Calculated properties

When Al2BP3 (P3m1) (at 6 GPa) is calculated with DFT-PBEsol, the min. optical phonon freq. at Γ (imag. as negative) is 75.19 cm-1, the directionally averaged lattice thermal conductivity κL at 300 K is 35.25 W m-1 K-1, the κph(300 K) perpendicular to the c axis is 38.88 W m-1 K-1, the c-axis phonon thermal conductivity κph at T = 300 K is 27.98 W m-1 K-1 and the lattice thermal conductivity (κxx + κyy + κzz)/3 at 300 K with one isotope per element is 35.48 W m-1 K-1. When stannite-type silver zinc tin sulfide (+1.5% equibiaxial strain in (001), other strain components zero) is calculated with BEEF-vdW, the min. optical phonon freq. at Γ (imag. as negative) is 43.24 cm-1. When Sn₄Ni₃ (C2/m) is calculated with hybrid DFT (HSE06), the min. optical phonon freq. at Γ (imag. as negative) is 98.69 cm-1. When In₂RhMg (Cmcm) is calculated with DFT-PBEsol, the min. optical phonon freq. at Γ (imag. as negative) is 70.42 cm-1. When Na3InI2Cl4 (P-1) (+3% biaxial strain in the (001) plane, other dimensions held) is calculated with hybrid DFT (HSE06), the min. optical phonon freq. at Γ (imag. as negative) is -36.52 cm-1. We ran DFT (r2SCAN) on ZrHf₂N (Immm) and found that its min. optical phonon freq. at Γ (imag. as negative) is 116.5 cm-1. We ran r2SCAN+D3(BJ) on SnMg₂SiN₄ (I4̄2m) (uniaxially strained by -1.5% along [100]) and found that its min. optical phonon freq. at Γ (imag. as negative) is 209.0 cm-1, its orientationally averaged electronic relative permittivity εr,∞ is 4.897 and its mean long-wavelength refractive index is 2.213. When manganese aluminum boride MAB phase (Cmmm) (uniaxially strained by +2% along [100]) is calculated with DFT (r2SCAN), the min. optical phonon freq. at Γ (imag. as negative) is 229.2 cm-1. We ran r2SCAN+rVV10 on TlSiTe₃ (P3̄1m) and found that its min. optical phonon freq. at Γ (imag. as negative) is 18.68 cm-1. We ran DFT (LDA) on ZnRa₂SO₆ (Fm3̄m) and found that its min. optical phonon freq. at Γ (imag. as negative) is -113.2 cm-1. When CuCoRhTa (F4̄3m) is calculated with DFT-PBEsol, the min. optical phonon freq. at Γ (imag. as negative) is 169.2 cm-1. We ran DFT-PBEsol on CoMn₂Ge (F4̄3m) ([110]–[001] shear strain: +1.5%) (remark: doubtful) and found that its min. optical phonon freq. at Γ (imag. as negative) is 214.3 cm-1. When Ta4VFe3 (I4/mmm) is calculated with MACE-MPA-0 (machine-learned potential), the min. optical phonon freq. at Γ (imag. as negative) is 57.79 cm-1. We ran SevenNet-l3i5 (machine-learned potential) on AlIn₂PdPt₂Ti₃ (Amm2) and found that its min. optical phonon freq. at Γ (imag. as negative) is 50.17 cm-1. When GaRhIrSc₃ (I4/mmm) is calculated with PET-MAD-S 1.6 (machine-learned potential), the min. optical phonon freq. at Γ (imag. as negative) is 78.94 cm-1. When Fe₄LaSr₃C₄ (I4mm) (at the lattice parameters of Ca₃LaFe₄C₄) is calculated with DFT-PBEsol, the min. optical phonon freq. at Γ (imag. as negative) is 78.06 cm-1. We ran rVV10 on SnTiS₄ (P3m1) (-3% equibiaxial strain in (0001), other strain components zero) and found that its min. optical phonon freq. at Γ (imag. as negative) is 27.22 cm-1. We ran DFT (r2SCAN) on BiInTe₂ (R3m) and found that its min. optical phonon freq. at Γ (imag. as negative) is 47.96 cm-1. When SrRhZn (P4/nmm) is calculated with PET-MAD-S 1.6 (machine-learned potential), the min. optical phonon freq. at Γ (imag. as negative) is 83.50 cm-1. We ran rev-vdW-DF2 on IrSF (P3m1) and found that its min. optical phonon freq. at Γ (imag. as negative) is 223.3 cm-1. When SeAt (P1̄) is calculated with PET-MAD-S 1.6+D3(BJ) (machine-learned potential) (remark: doubtful: it relaxed to a cell whose proportions differ from the given one's by over 8%), the min. optical phonon freq. at Γ (imag. as negative) is 42.51 cm-1. When 2H-NbS2 (P63/mmc) (+2.4% biaxial strain in the (0001) plane) is calculated with GFN1-xTB (tight binding) (remark: doubtful: it relaxed to a cell whose proportions differ from the given one's by over 8%), the min. optical phonon freq. at Γ (imag. as negative) is -39.88 cm-1. When AlHgSBr (P3m1) is calculated with vdW-DF3-opt2, the min. optical phonon freq. at Γ (imag. as negative) is 21.01 cm-1. When AsOF (P2₁) is calculated with DFT (LDA) (remark: doubtful: it relaxed to a cell whose proportions differ from the given one's by over 8%), the min. optical phonon freq. at Γ (imag. as negative) is 80.78 cm-1.